crystal	space group	functional	width of the photon-energy range with indefinite permittivity [eV]	chroma	CIE 1976 lightness (L*)	CIELAB a*	CIELAB b*	minimum plasma energy over polarizations [eV]
Ti₃Si₄	Cmcm	r2SCAN	0.00	4	77	2	3	2.19
NaThS₂	R3̄m	r²SCAN+rVV10	0.06	22	42	8	-20	1.99
Hf₂NbMn₃	Amm2	r2SCAN	0.00	4	81	0.00	4	1.05
ZrTaC₂	I4₁/amd	r2SCAN	0.00	11	57.7	3	-10	5.58
Y₅Ge₂Te₂	Cmce	r2SCAN	0.00	4	68	-4	1	1.94